Task: estimate the r2SCAN+SOC result for electrons in tetragonal Tl₂CdGeTe₄ (space group No. 121) (remark: The undoped crystal's own electrons and holes change the coefficient by 10 μV/K or more up to 10¹⁸ per cm³ at 600 K and up to 10¹⁹ at 900 K, and the second set's often at heavier doping and lower temperature too. Those values hang on the gap, and on giving electrons and holes the same relaxation time. r2SCAN usually makes a gap too narrow. HSE06 gives these bands a gap of 0.59 eV).
Answer: Seebeck coefficient at 900 K and a carrier concentration of 1e+18 cm⁻³ -140 uV/K, Seebeck coefficient at 900 K and a carrier concentration of 1e+19 cm⁻³ -270 uV/K, Seebeck coefficient at 900 K and a carrier concentration of 1e+20 cm⁻³ -250 uV/K and Seebeck coefficient at 900 K and a carrier concentration of 1e+21 cm⁻³ -90 uV/K

Task: estimate the r2SCAN+rVV10 result for the NbAs₂(001) (C2/m)/CaO₂H₂(0001) (P3̄m1) interface, lattice match 2 (remark: this method failed a lab check: work of separation).
Answer: work of separation 0.489 J/m^2

Q: What does SCAN+rVV10 give for Pb substituting for Sb in Bi2Sb2S3 (space group R-3m) (1 in 8)?
A: The energy of substitution is 0.5 eV.

Task: estimate the LDA result for Li3GaP2O8 (space group C2/m).
Answer: hole effective mass (harmonic mean over directions) 1.814 mₑ

Task: estimate the r2SCAN+SOC result for monoclinic KB₃H₈ (space group No. 11).
Answer: E_g (r2SCAN+SOC) 6.55 eV

Q: What does PBEsol give for a (110) film of TiTaWAl (around 12 angstroms thick, outermost aluminum swapped out for copper)?
A: The electronic DOS in a window of about ±0.2 eV centered on the Fermi energy is 0.739 states/eV per atom.

Q: What does r2SCAN+U give for orthorhombic CuMnVO₄ (space group No. 63)?
A: The single-axis rms displacement u_rms (Cu, 298 K) is 0.181 Å, the single-axis rms displacement u_rms (Mn, 298 K) is 0.086 Å, the single-axis rms displacement u_rms (V, 298 K) is 0.073 Å and the single-axis rms displacement u_rms (O, 298 K) is 0.095 Å.

Task: estimate the PET-OMat-S (machine-learned potential) result for monoclinic NbPtGe (space group No. 11).
Answer: bulk modulus B 163 GPa

Task: estimate the r2SCAN+SOC result for holes in orthorhombic Sr₃In₄Pb (space group No. 63) (remark: The undoped crystal's own electrons and holes change the coefficient by 10 μV/K or more up to 10²⁰ per cm³ at 300 K, up to 10²¹ at 600 K and up to 10²¹ at 900 K, and the second set's often at heavier doping and lower temperature too. Those values hang on the overlap, and on giving electrons and holes the same relaxation time. r2SCAN can close a real gap. HSE06 gives these bands no gap).
Answer: Seebeck coefficient at 900 K and a carrier concentration of 1e+18 cm⁻³ 5 uV/K, Seebeck coefficient at 900 K and a carrier concentration of 1e+19 cm⁻³ 5 uV/K, Seebeck coefficient at 900 K and a carrier concentration of 1e+20 cm⁻³ 8 uV/K and Seebeck coefficient at 900 K and a carrier concentration of 1e+21 cm⁻³ 23 uV/K

Task: estimate the r2SCAN with HSE06 band edges result for N on W's site in YWN3 (space group C2/c).
Answer: acceptor level (-/0) above E_v 1.23 eV and acceptor level (-/0) below E_c 2.15 eV

Task: estimate the r2SCAN result for YRhBi (space group F-43m).
Answer: Y 4d PDOS per atom integrated over occupied states 1.9, DOS-weighted average of E − E_F over occupied Y 4d states -2.00 eV, Rh 4d PDOS per atom integrated over occupied states 8.5, DOS-weighted average of E − E_F over occupied Rh 4d states -1.90 eV, Bi 6s PDOS per atom integrated over occupied states 1.6 and DOS-weighted average of E − E_F over occupied Bi 6s states -10.93 eV

Q: What does r2SCAN give for orthorhombic SrPtGeSi (space group No. 63)?
A: The principal EFG component V_zz at the Sr site is 2.15 ×10²¹ V/m², the asymmetry parameter η of the Sr EFG tensor is 0.44, the Sr quadrupolar coupling magnitude is 15.8 MHz, the maximum strontium nuclear quadrupole resonance (NQR) frequency is 2.60 MHz and the principal EFG component V_zz at the Ge site is 6.88 ×10²¹ V/m².

Task: estimate the PBEsol result for tetragonal ordered Sr₀.₅Ca₀.₅Se₃ (space group No. 81) (constrained to the SrCaS₆ lattice) (remark: doubtful).
Answer: ε(0) 26

Q: What does r2SCAN give for rhombohedral CaGeSi (space group No. 166)?
A: The worst-axis ρ_0λ is 74.7 ×10⁻¹⁶ Ω m².

Task: estimate the PBEsol result for orthorhombic AgCa₂GaS₄ (space group No. 31).
Answer: enthalpy of formation -1.2 eV atom⁻¹

Q: What does r2SCAN give for monoclinic Ti₂Bi₅Se₁₂ (space group No. 12) (remark: without LO-TO splitting)?
A: The maximum zone-center phonon frequency (no LO-TO splitting) is 267 cm⁻¹.